C in Al10Ga26N36 by VASP (HSE06 on PBE+U geometries) → defect level above the VBM 1.162 eV, DLTS signal peak temperature Tp 535 K, PL emission energy 2.24 eV, radiative Cn 0.386 10⁻¹³ cm³/s
hexagonal boron nitride, (0001) plane strained biaxially by +1% by optB88-vdW (remark: doubtful) → directional harmonic mean hole mass ⟨1/mh*⟩⁻¹ 0.961 m₀
cubic rubidium sulphide by PBEsol → lowest ω_opt(Γ) (< 0 if imaginary) 82.85 cm-1, κl,avg (300 K) 2.628 W/m·K, average κL at 300 K (isotopically pure) 2.644 W/m·K
GaAs doped to 10^18.5 cm⁻³ with beryllium and grown at 520 °C with the anion chemical potential a fraction 0.6 of the way from the anion-poor to the anion-rich limit by VASP (PBEsol) → common logarithm of the number of holes per cubic centimeter 18.50, acceptor level measured from the valence-band edge 0.0202 eV, solute supersaturation Δμ -0.705 eV
strontium zinc oxide in No. 62 by r2SCAN → D_calc 5.59 g/cm^3, energy relative to competing phases -16 meV/atom, energy of cohesion 4.56 eV per atom
SrHfNi2Sb2 (strontium hafnium nickel antimonide) in No. 160, [1-100] axis strained uniaxially by +2% by PBEsol → theoretical electronic band gap 0.00 eV
HfTiNbN3 (hafnium titanium niobium nitride) in No. 107, (110) surface plane, slab thickness = 8.7 Å by PBEsol → mean density of states in a window of roughly ±0.2 eV centred on EF 0.413 states/eV per atom
BInN2 in No. 115 by PET-OMAD-S (machine-learned potential) → isotropic shear modulus μ (Hill approximation) 118.8 GPa, Young's modulus (Voigt–Reuss–Hill average) 300.7 GPa, maximum phonon frequency at Γ (simulation cell) 889.6 cm-1, VRH Poisson's ratio 0.265, speed of sound (longitudinal, polycrystalline) 7.609 km/s, speed of sound (shear waves, polycrystal) 4.300 km/s